DFT results

Task: estimate the r²SCAN+rVV10 result for C2H12FFeN6O8S2 (No. 15).
Answer: total magnetization per formula unit 0.00 μB

Q: What does DFT-HSE06 give for Sr3Fe2O5 (Immm)?
A: The total magnetic moment is 0.00 μB per formula unit.

Q: What does DFT-HSE06 give for LiGe3SbTe5 (No. 1)?
A: The total spin moment is 0.00 μB per formula unit.

Task: estimate the DFT-r2SCAN result for Li2MgSn intermetallic (No. 216).
Answer: net moment per formula unit 0.00 μB